Computed values

formula & symmetry & functional & min. Sr–1NN distance [Å] & distance from strontium to the furthest atom in its first coordination sphere [Å] \\
\hline
Sr2AgAuO4 (strontium silver gold oxide) & C2/m & HSE06 & 2.546 & 2.593 \\